First-principles data

crystal; symmetry; theory; result
GaCl2Br; C2/m; rVV10; "cell volume (16 atoms) 479.1 Å³; volume per atom 29.94 Å³"
D1a WNi4; -; PET-OMat-S (machine-learned potential); cell volume (10 atoms) 116.7 Å³